Calculated properties

- tetragonal Lu2O5Sr2 (space group P4/mmm, #123): HISS+SOC calculated direct gap Eg,dir 4.575 eV
- rhombohedral CdGa4P4Se (space group R3m, #160), +1% uniaxial strain along [0001], other dimensions held: hybrid DFT (HSE06) calculated direct gap Eg,dir 2.056 eV
- cubic Mg2Si (space group Fm-3m, #225), +2% uniaxial strain along [111], other dimensions held: LDA (VWN) (remark: doubtful: the gap is so narrow that the bands may be crossed or inverted) calculated direct gap Eg,dir 1.607 eV; vs experiment: unstrained Mg2Si (Fm-3m): smallest direct gap = 2.17 eV